Sn2Pd6P (space group P-62m, #189) | r²SCAN | principal EFG component V_zz at the Sn site 10.4 ×10²¹ V/m² | quadrupole asymmetry parameter for tin 0.00 | principal EFG component V_zz at the P site -1.05 ×10²¹ V/m² | quadrupole asymmetry parameter for phosphorus 0.00
Ga2HgO4 (space group Fd-3m, #227) | r²SCAN | principal EFG component V_zz at the Hg site 0.00 ×10²¹ V/m² | principal EFG component V_zz at the Ga site -4.33 ×10²¹ V/m² | quadrupole asymmetry parameter for gallium 0.00 | absolute value of eQV_zz/h at the gallium nucleus 17.9 MHz | position of the highest-frequency peak in the gallium NQR spectrum 8.96 MHz | principal EFG component V_zz at the O site 0.66 ×10²¹ V/m²
AlAg2BS4 (space group I-4, #82) | r²SCAN | principal EFG component V_zz at the Al site -0.154 ×10²¹ V/m² | quadrupole asymmetry parameter for aluminum 0.00 | absolute value of eQV_zz/h at the aluminum nucleus 0.548 MHz | position of the highest-frequency peak in the aluminum NQR spectrum 0.164 MHz | principal EFG component V_zz at the B site -0.011 ×10²¹ V/m² | quadrupole asymmetry parameter for boron 0.00
CrTa3P6O24 (space group R3, #146) | r2SCAN+U | principal EFG component V_zz at the Cr site 0.00 ×10²¹ V/m²